Crystal & Space group & Method & B$_{0}$ [GPa] & measured \\
\hline
Ti$_{2}$GaN & R-3m, #166 & DFT (r2SCAN) & 168 & Ti2GaN (hexagonal): bulk modulus = 189 GPa (from compression to about 50 GPa) \\
HfCo2Si2 & I4/mmm & DFT (r2SCAN) & 207 & - \\